DFT results

Task: estimate the r2SCAN result for burnt lime.
Answer: absolute Raman efficiency of the dominant peak 0 ×10⁻⁹ per cm per sr, total Raman efficiency S_tot 0 ×10⁻⁹ per cm per sr and mean optical dielectric constant 3.52
When it is measured, the electronic permittivity is 3.33 (rocksalt).